* Al₂Co₄VCr in R3̄m: DFT (PBEsol) (remark: another spin order may be lower) total magnetization per formula unit 5.00 Bohr magnetons